- K2RuOsO6 (Fm-3m): DFT-r2SCAN unit cell volume 469.2 Å³, number of atoms in the cell 40
- monoclinic BiSI (C2/m): rev-vdW-DF2 unit cell volume 385.5 Å³, number of formula units Z 4, volume per atom 32.12 Å³
- tetragonal Sr₂Ir₂GaSi (P4mm): HISS unit-cell volume 141.1 Å³, number of formula units Z 1
- tetragonal ScMnP (P4/nmm): DFT-r2SCAN volume of the conventional unit cell (Z = 2) 92.40 Å³
- monoclinic HfSi₂O₆ (C2): DFT-PBE unit-cell volume 291.6 Å³, number of atoms in the cell 18
- Si3Sn (Pm-3m): DFT-HSE06 conventional cell volume 72.92 Å³, number of formula units Z 1
- CsCr5Se8 (C2/m): DFT-r2SCAN unit cell volume (Z = 2) 627.8 Å³, volume per atom 22.42 Å³
- tetragonal NaLiSc₂Te₄ (I4̄): DFT-HSE06 unit-cell volume 581.7 Å³, number of formula units Z 2
- monoclinic KCaAsTe₃ (P2₁/c): r²SCAN+rVV10 unit cell volume (24 atoms) 801.8 Å³
- tetragonal ZrSi₃O₈ (P4̄m2): DFT-r2SCAN unit cell volume 238.2 Å³, number of atoms in the cell 12
- monoclinic Co₅Ga (C2/m): DFT-HSE06 cell volume V (Z = 2) 145.4 Å³
- NbIrPb (F-43m): DFT-PBEsol unit cell volume 244.6 Å³, number of formula units Z 4
- monoclinic Cd₂SeS (Cm): DFT-PBEsol unit cell volume 211.8 Å³, number of atoms in the cell 8
- cubic La₃Sc₅O₁₂ (Ia3̄d): DFT-HSE06 unit cell volume (160 atoms) 2270 Å³
- As2Sb2SeSTe4 (Imm2): DFT-PBEsol unit cell volume 524.4 Å³, number of atoms in the cell 20
- Li4Mg4AsP3 (P-43m): DFT-PBEsol conventional cell volume (12 atoms) 217.6 Å³
- monoclinic V₅O₆ (C2/m): DFT-HSE06 unit-cell volume 221.1 Å³, number of atoms in the cell 22
- triclinic Ag₂Te₂Se (P1̄): r²SCAN+rVV10 unit cell volume (Z = 2) 259.0 Å³
- cubic TiO₂ (Fd3̄m): r²SCAN+rVV10 unit cell volume 579.6 Å³, number of atoms in the cell 24
- Co3IrPt8 (C2/m): MACE-MPA-0 (machine-learned potential) unit cell volume (24 atoms) 349.5 Å³
- HfSe (P63/mmc): DFT-PBEsol unit-cell volume 74.84 Å³, number of atoms in the cell 4
- orthorhombic AlP (Iba2): DFT-r2SCAN cell volume V 1013 Å³, number of atoms in the cell 48
- LiVO3 (P21/m): r²SCAN+rVV10 unit cell volume 105.5 Å³, number of formula units Z 2
- monoclinic LaGeN₂ (C2/c): DFT-r2SCAN unit cell volume (64 atoms) 1026 Å³
- monoclinic Ba₄PtNi (C2/m): r²SCAN+rVV10 cell volume V (Z = 2) 519.6 Å³
- orthorhombic K₂Mg₃SiP₄ (C222): r²SCAN+rVV10 unit cell volume 473.4 Å³, number of atoms in the cell 20
- MnPd4Cu4 (I4/mmm): DFT-r2SCAN unit cell volume (18 atoms) 241.0 Å³
- rhombohedral ScZr₃F₁₅ (R3̄c): DFT-r2SCAN conventional cell volume (hexagonal axes) 1402 Å³, number of atoms in the cell 114
- cubic WCo₂ (Fd3̄m): PET-OMat-S (machine-learned potential) cell volume (Z = 8) 288.1 Å³
- trigonal TaWSe₃Te (P3m1): HSE06+D3(BJ) volume of the unit cell (6 atoms) 124.4 Å³
- monoclinic FePTe₄ (C2/m): r²SCAN+rVV10 cell volume 298.1 Å³, number of formula units Z 2
- tetragonal Ga₄NP₂Sb (P4̄m2): DFT (LDA) unit cell volume (Z = 1) 151.8 Å³